DFT results

rhombohedral Th₂SCl₂ in R-3m, (0001) slab; r2SCAN+rVV10; surface energy 0.1 J/m2
Ta5NbW6 in Immm, (001) surface, 13.6 Å film; HSE06 hybrid DFT (remark: doubtful: it includes the strain energy of another functional's geometry); surface energy 3.2 J/m2
rhombohedral Sr₃Nb₂O₈ in R-3m, (01-15) slab; r2SCAN meta-GGA; surface energy 0.7 J/m2
trigonal Sc₁₈Mo₂SeO₃₆ in P-3, (0001) slab; r2SCAN meta-GGA; surface energy 0.8 J/m2
β-elemental tantalum in P4₂/mnm, (111) slab; r2SCAN meta-GGA; surface energy 2.8 J/m2 [measured: Ta (Im-3m): mean surface energy 2.5 J/m² (solid-vapor, at the melting point)]
tetragonal LiCu₂P₂ in I4/mmm, (103) slab; r2SCAN meta-GGA; surface energy 0.8 J/m2
BeZnSn2As4 in I-4, (121) surface; r2SCAN+rVV10; surface energy 0.9 J/m2
hexagonal NiRh₃ in P6₃/mmc, (0001) slab; r2SCAN meta-GGA; surface energy 2.1 J/m2